{"compound": "CaRh4Si3", "space_group": "#123", "method": "r2SCAN meta-GGA", "real part of the dielectric function at 633 nm": -0.82, "absorptive part ε2 of the complex permittivity for 633 nm light": 20}
{"compound": "Br12Nd7Ni", "space_group": "#148", "method": "r²SCAN+rVV10", "remark": "4f levels left out", "E_hull [meV/atom]": 8, "mass density [g/cm3]": 5.14, "total magnetic moment without the 4f contribution [μB per formula unit]": 0.00}
{"compound": "Cs2PbF6", "space_group": "P-3m1", "method": "r2SCAN meta-GGA", "2p-projected electron count per F site in the occupied bands": 5.6, "F 2p-band center vs. VBM (occupied states) [eV]": -0.68}
{"compound": "CrHO2Sr", "space_group": "#123", "method": "r2SCAN meta-GGA", "hydrogen electric field gradient (Vzz) [×10²¹ V/m²]": 1.20, "electric field gradient asymmetry η at the hydrogen nucleus": 0.00, "magnitude of CQ(H) [MHz]": 0.083, "highest nuclear quadrupole resonance frequency of hydrogen [MHz]": 0.062}
{"compound": "Ge2SiO6", "space_group": "C2/c", "system": "self-trapped hole", "method": "r2SCAN meta-GGA", "self-trapping energy [eV]": 0.78, "level position above the VBM [eV]": 2.20, "lattice distortion energy [eV]": 1.42}
{"compound": "Hf3O8Zr", "space_group": "#2", "system": "native O interstitial", "method": "r²SCAN with HSE06 band edges", "zero-phonon line for electron capture in charge state 0 [eV]": 2.96, "classical barrier height Eb for radiationless electron capture at defect charge 0 [eV]": 0.00}
{"compound": "titanite (calcium titanosilicate)", "space_group": "#15", "method": "RPBE", "c33 [GPa]": 225, "c44 [GPa]": 54.8, "c66 [GPa]": 69.7}
{"compound": "zirconium disulphide", "space_group": "#227", "method": "SevenNet-0 (machine-learned potential)", "highest phonon frequency at q = 0 for the cell used in the calculation [1/cm]": 320.3}
{"compound": "Li7O6Ta", "space_group": "#146", "system": "(0001) in-plane biaxial strain of -2.4%", "method": "DFT-LDA", "mean atomic volume [A^3/atom]": 8.7}
{"compound": "Al2Au3Sr", "space_group": "#63", "method": "r2SCAN meta-GGA", "N(EF) [per eV per atom]": 0.40}
{"compound": "HfMn2O9Sr3", "space_group": "#164", "method": "HSE06 hybrid DFT", "theoretical smallest direct band-gap energy Eg,dir [eV]": 3.35, "theoretical energy gap including spin-orbit interaction [eV]": 3.16}
{"compound": "Y3MgAl2", "space_group": "P-3m1", "method": "r2SCAN meta-GGA", "N(EF) [per eV per atom]": 0.49}
{"compound": "AgAuGa4In2La2", "space_group": "#5", "system": "(001) in-plane biaxial strain of -1.6%", "method": "PET-OMat-S (machine-learned potential)", "lowest q = 0 optical phonon frequency ν_opt (minus sign if imaginary) [1/cm]": 37.62}
{"compound": "Rb3Bi2UTe6", "space_group": "C2/m", "method": "r²SCAN+rVV10", "E_hull [meV/atom]": 1, "cohesive energy per atom [eV atom⁻¹]": 3.28, "mass density [g/cm3]": 6.01, "formation energy with SOC [eV atom⁻¹]": -0.844}
{"compound": "La2OSc2", "space_group": "#123", "method": "r2SCAN meta-GGA", "K0 [GPa]": 61}
{"compound": "O6OsRa2Y", "space_group": "#225", "method": "r2SCAN meta-GGA", "net magnetization [Bohr magnetons per atom]": 0.00}
{"compound": "LaNi2Si3", "space_group": "#139", "method": "r2SCAN meta-GGA", "K0 [GPa]": 122}
{"compound": "CeMn2O5Ra", "space_group": "#123", "method": "r²SCAN+U", "intraband plasma frequency [eV]": 2.07, "rms Fermi velocity ⟨v_F²⟩^(1/2) [×10⁵ m/s]": 2.42, "ρ0 × λ [×10⁻¹⁶ Ω m²]": 41.8, "plasma frequency along the direction where it is lowest [eV]": 0.04, "maximum Drude plasma frequency [eV]": 2.54, "resistivity–mean free path product along the best axis [×10⁻¹⁶ Ω m²]": 27.9}
{"compound": "RuHBrCl6", "space_group": "C2", "method": "r²SCAN+rVV10", "ruthenium electric field gradient (Vzz) [×10²¹ V/m²]": 14.3, "electric field gradient asymmetry η at the ruthenium nucleus": 0.92, "magnitude of CQ(Ru) [MHz]": 159, "highest nuclear quadrupole resonance frequency of ruthenium [MHz]": 42.7, "hydrogen electric field gradient (Vzz) [×10²¹ V/m²]": 0.61, "electric field gradient asymmetry η at the hydrogen nucleus": 0.30}
{"compound": "Co2Ta3V", "space_group": "#42", "method": "r²SCAN-L", "mean atomic volume [A^3/atom]": 14.8}
{"compound": "C4HfIn4", "space_group": "#164", "system": "(0001) facet", "method": "DFT (PBEsol)", "E_surf [J/m2]": 0.37}
{"compound": "Cl4CrMg", "space_group": "#15", "method": "HSE06 hybrid DFT", "theoretical E_gap [eV]": 3.33}
{"compound": "TiV5", "space_group": "P2/m", "method": "HISS", "remark": "doubtful: it relaxed to a cell whose proportions differ from the given one's by over 8%", "mean atomic volume [A^3/atom]": 13.6}
{"compound": "NiTiZn", "space_group": "#189", "method": "r2SCAN meta-GGA", "ρλ along the worst axis [×10⁻¹⁶ Ω m²]": 24.4}
{"compound": "GeSiO4", "space_group": "P3121", "method": "r2SCAN meta-GGA", "remark": "signs depend on the cell's orientation", "ionic Pockels coefficient r11 [pm/V]": -0.10, "ionic Pockels coefficient r41 [pm/V]": -0.20}
{"compound": "triclinic dimagnesium diborate", "system": "Li on the Mg site, Wyckoff 2i, at 0.27 0.63 0.9 in direct coordinates", "method": "r²SCAN with HSE06 band edges", "remark": "further charges may be stable", "zero-phonon line for electron capture in charge state 0 [eV]": 5.27, "E_rel (e⁻ capture at q = 0) [eV]": 1.41, "mean energy of the phonons coupled to electron capture by a center of charge 0 [meV]": 96, "lower limit of the Huang-Rhys parameter for electron capture at q = 0": 14.6, "classical barrier height Eb for radiationless electron capture at defect charge 0 [eV]": 2.66, "photoluminescence peak energy for radiative recombination of a conduction-band electron with the defect in charge state 0 [eV]": 3.87}
{"compound": "CeBr2", "space_group": "R3m", "method": "r²SCAN+rVV10", "effective mass of electrons in the (001) plane [m_0]": 38}
{"compound": "Ga2O7V2", "space_group": "#15", "system": "for T = 300 K", "method": "r²SCAN+U", "κL [W m⁻¹ K⁻¹]": 3.2, "isotopically pure lattice thermal conductivity [W m⁻¹ K⁻¹]": 3.2, "lattice contribution to the thermal conductivity with 100 nm grains [W m⁻¹ K⁻¹]": 2.6, "lattice heat diffusivity [mm²/s]": 1.3, "volumetric heat capacity at constant volume [MJ/(m³ K)]": 2.57, "specific-heat-weighted anharmonic phonon linewidth in percent of frequency": 3.8}
{"compound": "wurtzite gallium monophosphide", "system": "n-type carriers", "method": "PBEsol on HSE06 bands", "remark": "The mobility isn't shown to be converged with the carriers' mesh of wavevectors; Its two meshes differ by a factor of 1.5 or more, so the mobility and what follows from it may be far off", "μ_drift (300 K) [cm2/V·s]": 260, "weighted carrier mobility at 300 K [cm2/V·s]": 220, "diffusivity D (T = 300 K) [cm²/s]": 6.7, "τm(300 K) [fs]": 46, "300 K effective mass for conductivity calculations [m_0]": 0.30, "all-valley density-of-states mass m_DOS at 300 K [m_0]": 0.88}
{"compound": "MoV4", "system": "(0001) slab, ~9 Å thick ({111} of the parent cubic lattice)", "method": "DFT (PBEsol)", "lattice parameter a [Å]": 4.222, "average nearest-neighbor distance [Å]": 2.427, "out-of-plane distance between the outermost atoms [Å]": 7.228}
{"compound": "AlO6WY", "space_group": "#163", "system": "for T = 300 K", "method": "r2SCAN meta-GGA", "phonon frequency at which cumulative κ_lat reaches 50% of the total [1/cm]": 67, "phonon frequency at which cumulative κ_lat reaches 90% of the total [1/cm]": 176}
{"compound": "AlClI2", "space_group": "#8", "method": "r²SCAN+rVV10 shifted to the HSE06 gap", "long-wavelength refractive index": 1.91, "ε∞": 3.64, "n at 589 nm": 1.96, "long-wavelength birefringence": 0.091, "birefringence value (Δn) at λ = 589 nm": 0.104, "V-number": 24}